AgAlS₂ (silver aluminum sulfide) (P3m1), under biaxial strain of +1.5% in the (0001) plane by r2SCAN -> lowest optical phonon at the zone centre (negative if imaginary) 34.32 cm⁻¹, mean electronic relative permittivity 6.742, long-wavelength refractive index (mean over directions) 2.596, birefringence (extraordinary less ordinary index) 0.165 [measured: unstrained AgAlS2 (chalcopyrite, I-42d): refractive index 2.3]
MgSc₂Au (Fm-3m) by PET-OMAD-S (machine-learned potential) -> lowest optical phonon at the zone centre (negative if imaginary) 77.20 cm⁻¹